K3NaMo2O8 (C2/c) by r2SCAN → mean onsite force constant of the potassium atoms 38 N/m, mean onsite force constant of the sodium atoms 51 N/m, mean onsite force constant of the molybdenum atoms 993 N/m, mean onsite force constant of the oxygen atoms 246 N/m
Ca10(O2)(PO4)6 (P-3) by r2SCAN → mean onsite force constant of the calcium atoms 124 N/m, mean onsite force constant of the phosphorus atoms 1038 N/m, mean onsite force constant of the oxygen atoms 319 N/m
SnMg6O8 (Fm-3m) by r2SCAN → mean onsite force constant of the magnesium atoms 164 N/m, mean onsite force constant of the tin atoms 575 N/m, mean onsite force constant of the oxygen atoms 200 N/m
Au2CaGe2 (I4/mmm) by r2SCAN → mean onsite force constant of the calcium atoms 40 N/m, mean onsite force constant of the gold atoms 65 N/m, mean onsite force constant of the germanium atoms 119 N/m
beta′-Mg9Si5 by r2SCAN → mean onsite force constant of the magnesium atoms 68 N/m, mean onsite force constant of the silicon atoms 106 N/m
η-carbide Cr3Nb3C by r2SCAN → mean onsite force constant of the niobium atoms 240 N/m, mean onsite force constant of the chromium atoms 181 N/m, mean onsite force constant of the carbon atoms 270 N/m
ordered AgAlSe1.5S0.5 (C2) by r2SCAN → mean onsite force constant of the silver atoms 45 N/m, mean onsite force constant of the aluminum atoms 176 N/m, mean onsite force constant of the selenium atoms 137 N/m, mean onsite force constant of the sulfur atoms 149 N/m
In3(PO4)2 (I-43d) by r2SCAN → mean onsite force constant of the indium atoms 187 N/m, mean onsite force constant of the phosphorus atoms 977 N/m, mean onsite force constant of the oxygen atoms 325 N/m
Bi2S3 (R-3c) by r2SCAN+rVV10 → mean onsite force constant of the bismuth atoms 86 N/m, mean onsite force constant of the sulfur atoms 73 N/m
Au2S (Pn-3m) by r2SCAN → mean onsite force constant of the gold atoms 126 N/m, mean onsite force constant of the sulfur atoms 262 N/m
CaPO3 (P21/c) by r2SCAN → mean onsite force constant of the calcium atoms 128 N/m, mean onsite force constant of the phosphorus atoms 924 N/m, mean onsite force constant of the oxygen atoms 316 N/m